Q: What does r2SCAN give for Pd$_5$Au$_4$Al$_4$ (I4/m)?
A: The plasma frequency is 5.27 eV, the rms Fermi velocity is 7.75 ×10⁵ m/s, the resistivity times mean free path is 14.9 ×10⁻¹⁶ Ω m², the lowest plasma frequency is 4.96 eV, the highest plasma frequency is 5.85 eV and the resistivity times mean free path along best axis is 12.8 ×10⁻¹⁶ Ω m².

Q: What does r2SCAN give for Sc2TiInC (P4/mmm)?
A: The interband ε2 (3 eV) is 15 and the interband ε2 (5 eV) is 8.7.